monoclinic Au2TeS (Cm, No. 8) / r2SCAN+rVV10 / layer spacing in the crystal: 4.01 Å / shortest contact between layers: 3.39 Å